NiOTe [P4/nmm]
functional: r²SCAN
volume: 17.5 Å^3/atom

ScPtGa [P-62m]
functional: r²SCAN
volume: 17.2 Å^3/atom

BAl6N6Sb [#160]
functional: MACE-MPA-0 (machine-learned potential)
volume: 11.7 Å^3/atom

BaV(BF4)F6 [#62]
functional: r²SCAN
volume: 15.5 Å^3/atom